Calculated properties

Cr<sub>2</sub>S<sub>2</sub>Cl (Pnma) / r2SCAN / unit cell volume 377.4 Å³ / number of atoms in the cell 20 / volume per atom 18.87 Å³
ScInGa2N4 (Pm) / PET-OMat-S (machine-learned potential) / unit-cell volume 107.6 Å³ / number of formula units Z 1
ScFeSb (P6<sub>3</sub>mc) / PBEsol / cell volume V (Z = 2) 106.2 Å³
Ta4As3P (C2) / PBE / unit cell volume (16 atoms) 274.5 Å³
Sr6ScAl(BO3)6 (R-3) / r2SCAN0 / unit cell volume (hexagonal axes, 96 atoms) 1115 Å³ / volume per atom 11.61 Å³
Cs<sub>3</sub>Cu<sub>2</sub>Cl<sub>5</sub> (Pnma) / r2SCAN / cell volume V 1283 Å³ / number of formula units Z 4 / volume per atom 32.07 Å³
Rh3Al5 (P-6m2) / LDA / unit cell volume (Z = 1) 113.5 Å³
CdSiF<sub>6</sub> (R-3) / SevenNet-0 (machine-learned potential) / unit cell volume (hexagonal axes) 326.9 Å³ / number of atoms in the cell 24
zinc-blende LiF / r2SCAN / volume of the conventional unit cell 78.49 Å³ / number of formula units Z 4
NaLiNb<sub>2</sub>O<sub>6</sub> (R3) / WC / unit cell volume (hexagonal axes) 343.2 Å³ / number of formula units Z 3
Co2SiO4 (Fd-3m) / PBE / cell volume V (56 atoms) 544.2 Å³
S (C2) / MACE-MPA-0+D3(BJ) (machine-learned potential) (remark: doubtful: it relaxed to a cell whose proportions differ from the given one's by over 8%) / unit cell volume (6 atoms) 162.2 Å³ / volume per atom 27.04 Å³
LiBa<sub>2</sub>AlSi<sub>2</sub> (Ibam) / r2SCAN / unit cell volume (Z = 4) 638.6 Å³
Li<sub>8</sub>Cd<sub>4</sub>SnPd<sub>3</sub> (Pm-3m) / PBEsol / cell volume (Z = 1) 247.5 Å³
HfSnO<sub>4</sub> (Cmmm) / PBE / unit cell volume (Z = 2) 152.2 Å³
Sr<sub>5</sub>CdO<sub>6</sub> (Pmmm) / PBEsol / conventional cell volume 194.5 Å³ / number of atoms in the cell 12
Ba<sub>2</sub>PbBr<sub>3</sub>I<sub>3</sub> (P-62m) / AM05 / volume of the unit cell (Z = 1) 315.5 Å³
AgHgBiF<sub>6</sub> (P3) / r2SCAN / unit cell volume (Z = 1) 122.1 Å³
ordered CdGeAs<sub>1.75</sub>P<sub>0.25</sub> (R3m) / PBEsol / conventional cell volume (hexagonal axes) 1210 Å³ / number of atoms in the cell 48 / volume per atom 25.21 Å³
WO2 (Fddd) / LDA / unit cell volume (24 atoms) 252.3 Å³
ordered Cs<sub>0.5</sub>Rb<sub>0.5</sub>AgS<sub>0.5</sub>Se<sub>0.5</sub> (Amm2) / HSE06 / conventional cell volume (12 atoms) 458.5 Å³
CuScS2 (P-4m2) / r2SCAN / conventional cell volume 83.68 Å³ / number of formula units Z 1
AgCrZrS<sub>4</sub> (Imma) / r2SCAN / cell volume (Z = 4) 576.2 Å³
BaPtSb (P-6m2) / PBEsol / cell volume (3 atoms) 87.08 Å³ / volume per atom 29.03 Å³